{"compound": "La₂MgRh₃P₄", "space_group": "P4̄m2, no. 115", "method": "r2SCAN", "energy above the convex hull [meV atom⁻¹]": 49, "cohesive energy (E_coh) [eV per atom]": 5.13, "DOS at the Fermi level [per eV per atom]": 0.34, "γ_band [mJ/(mol K²)]": 8.1, "mass per unit volume [g cm⁻³]": 6.89}
{"compound": "Sr₂SnO₂Se₂", "space_group": "C2/m, no. 12", "method": "r2SCAN", "heat capacity at constant volume (50 K) [J/(mol K)]": 53.9, "heat capacity at constant volume (100 K) [J/(mol K)]": 102.9, "heat capacity at constant volume (200 K) [J/(mol K)]": 141.4, "heat capacity at constant volume (298 K) [J/(mol K)]": 156.8, "heat capacity at constant volume (600 K) [J/(mol K)]": 169.4, "heat capacity at constant volume (1000 K) [J/(mol K)]": 172.9}